DFT results

Task: estimate the r2SCAN result for SrCoRuAs$_{2}$ (I$\bar{4}$m2, no. 119).
Answer: distance to the convex hull 21 meV atom⁻¹, cohesive energy 4.38 eV per atom, DOS at the Fermi level 0.40 per eV per atom, band-structure Sommerfeld coefficient γ$_{band}$ 4.65 mJ/(mol K²) and density 6.92 g/cm3